compound	space group	method	unit cell volume (4 atoms) [Å³]
FeCoPt2	P4/mmm, no. 123	EAM (force field)	51.38